r2SCAN+rVV10 predicts that intermetallic Ba₂Rh₂Ga (space group R3̄m) has a single-layer total magnetization of 0.49 μB per formula unit, a layer thickness between outermost atomic planes of 4.94 Å, a relaxation strain of the exfoliated layer of 0.3 %, a d_interlayer (bulk) of 9.44 Å and a minimum interlayer atom–atom distance of 4.40 Å.